Simulation summary

At the r2SCAN+rVV10 level, ZnS (110) [F-43m] with a CuGaSe2 (110) [I-42d] overlayer (remark: this method missed its lab check) shows a conduction band offset of the film with respect to the substrate of -0.72 eV.